PbBiO2Br (Cmcm)
functional: r2SCAN meta-GGA
calculated minimum vertical band gap in the presence of SOC: 2.48 eV
experimental value: PbBiO2Br (I4/mmm): band gap 2.47 eV

brannerite-type magnesium metavanadate
functional: r2SCAN meta-GGA
maximum phonon frequency: 1014 1/cm
maximum ω_LO(Γ): 1014 1/cm
average phonon frequency: 416 1/cm
T_D derived from the average phonon frequency: 798 K
largest phonon band gap: 0 1/cm
ZPE: 77.4 meV/atom

Y3NiRh2Al3 (P-62m)
functional: DFT (PBEsol)
mean atomic volume: 18.2 A^3/atom

NpPu2N3 (Immm)
functional: r2SCAN meta-GGA
number of electrons in occupied 5f states per Pu atom: 5.1
Pu 5f-band center vs. E_F (occupied states): -1.32 eV
number of electrons in occupied 2p states per N atom: 3.8
N 2p-band center vs. E_F (occupied states): -3.42 eV

monoclinic hafnium(IV) oxide (P2_1/c), lanthanum-lutetium pair (LaHf–LuHf)
functional: HSE06 hybrid DFT
magnetic moment (q = -2): 0 Bohr magnetons

MgPd5P (P4/mmm), Mg_i diffusion, path: the easiest
functional: r2SCAN on a learned potential's paths
migration energy barrier: 2.07 eV

Ca4ZrN4(01-1) surface (P-1), Ca-terminated, with N and Ca beneath, from the bulk band edges
functional: r2SCAN meta-GGA
surface electron affinity: 0.88 eV

ordered In0.125Ga0.875As (F-43m), iron substituting for gallium (FeGa), Wyckoff position 24g (0.0, 0.25, 0.25), chemical potential limit giving the lowest defect formation energy
functional: r2SCAN with HSE06 band edges
formation energy (charge +1, Fermi level at VBM): 1.30 eV
formation energy (charge 0, Fermi level at VBM): 0.85 eV
formation energy (charge -1, Fermi level at VBM): 1.46 eV
formation energy (charge -2, Fermi level at VBM): 2.99 eV

HgBe3O4 (P1)
functional: r2SCAN+rVV10
ρ: 6.53 g cm⁻³
energy relative to competing phases: 51 meV/atom
cohesive energy of the solid: 5.30 eV/atom

BaRhCu2 (R3m)
functional: r2SCAN meta-GGA
spectral reflectance R(λ) at 450 nm: 51 %
spectral reflectance R(λ) at 550 nm: 53 %
spectral reflectance R(λ) at 633 nm: 50 %
spectral reflectance R(λ) at 650 nm: 49 %

YTiRh2 (P4/mmm)
functional: r2SCAN meta-GGA
real part ε_1 of the complex permittivity for 633 nm light: 4.1
Im(ε) at 633 nm: 17

MnNiRhGa (F-43m)
functional: r2SCAN meta-GGA
CIELAB lightness: 75
CIE a*: 3
yellowness (b*): 4
metric chroma C*_ab: 5

M-type LuTaO4 (C2/c), Ta on Lu's site
functional: DD-RSH-CAM
(2+/1+) level relative to the valence band maximum: 4.46 eV
(2+/1+) level's depth below the conduction band minimum: 2.48 eV

MnFe2 (C2/m)
functional: r2SCAN meta-GGA
mean atomic volume: 12.3 A^3/atom

RbTaTeO6 (Imma)
functional: HSE06 hybrid DFT
calculated E_g^dir: 4.56 eV

LaRu3B2 (P6/mmm)
functional: r2SCAN meta-GGA
electron–phonon coupling constant λ: 0.68
relative contribution of the three lowest phonon branches to λ: 43 %
superconducting transition temperature: 3.4 K
anisotropic superconducting transition temperature: 4.3 K
T_c^McMillan: 4.0 K
superconducting transition temperature from the Allen–Dynes formula: 4.2 K

Cu2ZnSiSe4 (I-42m)
functional: HSE06 hybrid DFT
calculated E_gap: 1.57 eV
experimental value: Cu2ZnSiSe4 (wurtz-stannite, Pmn21): band gap 2.2 eV (indirect, E parallel to c, extrapolated to 0 K)

Y3PdZn3Si2 (P-62m)
functional: r2SCAN meta-GGA
mean atomic volume: 19.2 A^3/atom

β-Ga2O3 (C2/m), Ca on Ga's site next to a vacancy of Ga
functional: HSE06 hybrid DFT
remark: Ca_Ga–v_Ga(-3) may not be converged; Ca_Ga–v_Ga can rearrange into a lower defect
magnetic moment (q = -3): 1 Bohr magnetons

YMgIn2 (P4/mmm)
functional: r2SCAN meta-GGA
DOS at the Fermi level: 0.29 per eV per atom

Y2Ni3ZnGe4 (P-4m2)
functional: r2SCAN meta-GGA
modulus of elasticity in shear: 56.0 GPa
Young's modulus: 146 GPa
Poisson ratio (ν): 0.30
ρ: 7.27 g cm⁻³
incompressibility K: 122 GPa
elastic anisotropy (universal index): 0.30

YLuOs4Si4 (Cmmm)
functional: DFT (PBEsol)
ρ: 11.60 g cm⁻³
mean nearest-neighbor separation: 2.533 Å
a: 5.827 Å
lattice constant b: 9.585 Å
c-axis length: 5.827 Å
mean Y–neighbor distance (16 nearest neighbors): 3.158 Å

CuMg2Cl6 (C2/m)
functional: r2SCAN+U+rVV10
E_hull: 27 meV/atom
ρ: 2.78 g cm⁻³

Ca2AgSn2 (P4/mbm)
functional: r2SCAN meta-GGA
average net Bader charge per Ca atom: 1.36 e
average net Bader charge per Ag atom: -0.54 e
average net Bader charge per Sn atom: -1.09 e

InSbO4 (indium antimonate) (Cmmm)
functional: r2SCAN+rVV10
formation energy: -1.77 eV/atom

MnTiTeO6 (P-31c)
functional: r2SCAN+U
one-dimensional rms displacement of Mn atoms at 0 K: 0.046 Å
one-dimensional rms displacement of Ti atoms at 0 K: 0.041 Å
one-dimensional rms displacement of Te atoms at 0 K: 0.030 Å
one-dimensional rms displacement of O atoms at 0 K: 0.054 Å

Ca2Rh5InSi2 (P4/mbm)
functional: r2SCAN meta-GGA
unscreened Drude plasma energy: 3.09 eV
minimum unscreened plasma energy over polarizations: 2.25 eV
first (lowest) plasmon energy: 12.96 eV
−ε′/ε″ (633 nm): 0.18
opaque-surface solar absorptance α_sol: 46 %
visible light transmittance of a 10 nm film: 30 %

FeNiZn2 (P4/mmm)
functional: r2SCAN meta-GGA
CIELAB lightness: 77
CIE a*: 0.00
yellowness (b*): 4
metric chroma C*_ab: 4

TiPdIn (Cmcm)
functional: r2SCAN meta-GGA
formation energy: -0.49 eV/atom

Cs8Cd7In8WF48 (Cm)
functional: r2SCAN meta-GGA
remark: the magnetic order is undecided
magnetic moment per atom: 0.04 μ_B/atom

ZnGeN2 (zinc germanium dinitride) (Pna2_1), temperature: 300, mass of: Ge, mass: 65.4
functional: Boltzmann equation in PET-MAD, on a structure that the potential relaxed and DFT didn't, with Ge's mass set to 65.4
average lattice thermal conductivity at 300 K from the Boltzmann transport equation (machine-learned potential, mass of one element changed): 63.70 W/(m·K)
lattice thermal conductivity along the most conductive direction at 300 K from the Boltzmann transport equation (machine-learned potential, atomic mass of one element changed): 67.78 W/(m·K)
lowest directional κ_L at 300 K from the phonon Boltzmann transport equation using a machine-learning interatomic potential, with one element's mass modified: 59.89 W/(m·K)
κ_L,max/κ_L,min at 300 K with the mass of one element altered (MLIP, BTE): 1.13
MLIP-BTE mean phonon thermal conductivity κ_ph at 300 K with no isotopic disorder and the atomic mass of one element replaced: 69.11 W/(m·K)
MLIP-BTE average phonon linewidth normalized by frequency at 300 K with mass substitution on one element: 0.70 %

AgInAu2 (Pmm2)
functional: r2SCAN meta-GGA
formation energy: -0.10 eV/atom